Crystal	Symmetry	Functional	Unit cell volume [Å³]	Number of formula units Z
BiAg$_{2}$Cs	I4$_{1}$/amd	PBEsol	627.7	4